Calculations on Y6O10 (C2/m) with r²SCAN yield a cell volume of 432.0 Å³, a number of formula units Z of 2 and a volume per atom of 13.50 Å³.